DFT results

Within r²SCAN, ErGa2 (P6/mmm) is found to have a ρλ along the worst axis of 18.1 ×10⁻¹⁶ Ω m².